Compound  Space group  Case  Method  Remark  Result
MgMn6SiO12  I41/acd  -  r2SCAN+U  -  average Bader charge of Mg 1.77 e; average Bader charge of Mn 1.85 e; average Bader charge of Si 3.32 e; average Bader charge of O -1.35 e
Heusler Ru2NbAl  -  free holes  r2SCAN with spin–orbit coupling  The undoped crystal's own electrons and holes change the coefficient by 10 μV/K or more up to 10²⁰ per cm³ at 300 K, up to 10²⁰ at 600 K and up to 10²⁰ at 900 K, and the second set's often at heavier doping and lower temperature too. Those values hang on the overlap, and on giving electrons and holes the same relaxation time. HSE06 gives these bands a gap of 0.19 eV  max. power factor/τ (T = 300 K) 9.6 ×10¹⁰ W/(m K² s); max. power factor/τ (T = 600 K) 36 ×10¹⁰ W/(m K² s); max. power factor/τ (T = 900 K) 68 ×10¹⁰ W/(m K² s)
Li3Pd  Fm-3m  -  r2SCAN  metallic, and in good metals electrons carry most of the heat  Pugh ratio (K/G) 2.70; longitudinal acoustic velocity 3.94 km s⁻¹; transverse acoustic velocity 1.96 km s⁻¹; vm 2.20 km s⁻¹; Debye temperature 269 K; amorphous limit of the lattice thermal conductivity 0.74 W/m·K
Sr3Bi2O  #63  -  SevenNet-0 (machine-learned potential)  -  heat of formation -1.47 eV atom⁻¹
Gd2Ti2O7  Fd-3m  Gd and Ti on each other's sites, charge: 0  r2SCAN  -  swap energy ΔE_swap for two nearby atoms 1.89 eV
PtCu2  I41/amd  -  r2SCAN  -  ⟨V_Bader⟩(Pt) 17.2 Å³; ⟨V_Bader⟩(Cu) 10.6 Å³
hexagonal WSe2(0001) with a trigonal La2O3(0001) overlayer, lattice match 2  -  -  r2SCAN+rVV10  -  separation work 0.343 J m⁻²; minimum distance across the interface d_min 3.13 angstrom; interface dipole potential step ΔV -0.00261 eV
Sr3BN3  #123  vacant nitrogen site, Wyck. 1c, x/a = 0.5, y/b = 0.5, z/c = 0  DD-RSH-CAM  further charges may be stable  trap level Et − Ev (2+/+) 1.14 eV; trap depth Ec − Et (2+/+) 0.66 eV; trap depth Ec − Et (+/0) 0.01 eV
HfPtZn2  #63  -  r2SCAN  -  average Bader charge of Hf 1.80 e; average Bader charge of Pt -1.75 e; average Bader charge of Zn -0.02 e
ordered Cs0.5Rb0.5VN2  #216  +2% strain applied along the [110] axis  HSE06  -  ρ 4.440 g cm⁻³; nearest-neighbor distance averaged over all atoms 2.183 angstrom; d_min(Cs–first shell) 3.389 angstrom; d_max from Cs to its first coordination shell 3.605 angstrom; average transverse strain -0.617 %
HfTaNi2Al2  #36  -  r2SCAN  -  net magnetization 0.23 μB/atom
Sr4AuBi2  #166  -  r2SCAN+rVV10  -  plasma frequency ωp 2.54 eV; √⟨v_F²⟩ 4.30 ×10⁵ m/s; resistivity–mean free path product (ρλ) 33.7 ×10⁻¹⁶ Ω m²; lowest Drude plasma frequency 2.53 eV; max. plasma freq. 2.57 eV; ρ × λ (best axis) 32.7 ×10⁻¹⁶ Ω m²